DFT results

Within r²SCAN, Pb3Sn2HgS6 [C2/m] is found to have a CBM effective mass of 0.21 mₑ.
Electrons in CrO2F2 [P21/c] was studied in HSE06+SOC (remark: The electrons are so heavy that they may hop rather than move in bands, which the calculation assumes), where its thermoelectric power at 900 K and a carrier density of 1e+18 cm⁻³ equals -872 uV/K, its thermoelectric power at 900 K and a carrier density of 1e+19 cm⁻³ equals -674 uV/K, its thermoelectric power at 900 K and a carrier density of 1e+20 cm⁻³ equals -475 uV/K and its thermoelectric power at 900 K and a carrier density of 1e+21 cm⁻³ equals -277 uV/K.
Within r²SCAN, B2 Ca1 Rh2 [I4/mmm] is found to have a principal EFG component Vzz at the B site of 1.11 ×10²¹ V/m², a quadrupole asymmetry parameter for boron of 0.00, a B NQCC (absolute value) of 1.09 MHz and a highest B NQR frequency of 0.546 MHz.
Within LDA, CsRbBi2F8 [C2] (remark: doubtful) is found to have a direction-averaged hole mass mh (harmonic mean) of 2.182 mₑ.